| crystal | symmetry | theory | wavenumber of the most intense infrared band [cm-1] | band strength A of the most intense IR absorption [km/mol] | total infrared absorption intensity [km/mol] | highest polar LO phonon frequency [cm-1] |
|---|---|---|---|---|---|---|
| IO2F | P212121 | r2SCAN+rVV10 and r2SCAN | 690 | 655 | 3127 | 856 |